Simulation summary

Boltzmann equation in the hybrid HSE06 run on C4AF (Ima2) (remark: without scattering by spins) finished: lattice thermal conductivity anisotropy ratio κ_max/κ_min at 300 K (BTE, HSE06) = 1.50, smallest eigenvalue of κ_lat (HSE06, phonon BTE, T = 300 K) = 2.05 W/mK, average lattice thermal conductivity at 300 K (HSE06) = 2.51 W/mK
Boltzmann equation in the hybrid HSE06 run on vanadium fluorophosphate (C2/c) (remark: without scattering by spins) finished: lattice thermal conductivity anisotropy ratio κ_max/κ_min at 300 K (BTE, HSE06) = 2.36, smallest eigenvalue of κ_lat (HSE06, phonon BTE, T = 300 K) = 5.29 W/mK, HSE06-BTE ⟨κl⟩ at 300 K = 9.02 W/mK, isotropically averaged κph for 50 nm grains at 300 K at the HSE06 level = 5.5 W/mK